First-principles data

At the r2SCAN+rVV10 level, orthorhombic intermetallic LuNiAl$_{2}$ (space group Cmcm) shows a unit-cell volume (Z = 4) of 265.5 Å³. At the DFT (r2SCAN) level, monoclinic In$_{2}$Ga$_{2}$BAs$_{5}$ (space group Cm) shows a unit-cell volume of 455.6 Å³ and a number of atoms in the cell of 20. At the MACE-MPA-0+D3(BJ) (machine-learned potential) level, monoclinic Ca$_{2}$MgTeO$_{6}$ (space group C2/m) shows a unit-cell volume of 236.9 Å³, a number of atoms in the cell of 20 and a volume per atom of 11.85 Å³. According to SCAN, cubic intermetallic HfFeRhAl (space group F-43m) has a unit-cell volume (16 atoms) of 227.6 Å³. According to DFT (r2SCAN), Tb2Ni2Al (space group Immm) has a unit-cell volume (10 atoms) of 186.1 Å³. At the DFT (r2SCAN) level, tetragonal intermetallic ScFe$_{2}$Sn (space group I4/mmm) shows a unit-cell volume of 128.5 Å³, a number of atoms in the cell of 8 and a volume per atom of 16.06 Å³. At the DFT-PBE level, B2 ruthenium aluminide shows a unit-cell volume (Z = 1) of 27.11 Å³. According to SevenNet-l3i5 (machine-learned potential), trigonal Sr$_{4}$Nb$_{2}$O$_{9}$ (strontium niobium oxide) (space group P-3m1) has a unit-cell volume of 239.8 Å³ and a number of atoms in the cell of 15. According to r2SCAN+rVV10, trigonal francium oxide (Fr$_{2}$O) (space group P-3m1) has a unit-cell volume (Z = 1) of 104.5 Å³. At the rev-vdW-DF2 level, SnGe3S4 (space group Pm) shows a unit-cell volume (8 atoms) of 173.7 Å³. According to DFT (r2SCAN), Zr6CoAl2 (space group P-62m) has a unit-cell volume of 181.6 Å³, a number of formula units Z of 1 and a volume per atom of 20.18 Å³. According to DFT (r2SCAN), cubic intermetallic La$_{12}$MgNi$_{6}$ (space group Im-3) has a unit-cell volume (Z = 2) of 1078 Å³.